At the GGA-PBE level, VP2O7 (P2_1) shows a unit cell volume of 262.4 Å³, a number of atoms in the cell of 20 and a volume per atom of 13.12 Å³. According to rVV10, C20H16Br4FeS8Se8 (P-1) has a cell volume V of 1782 Å³ and a number of formula units Z of 2.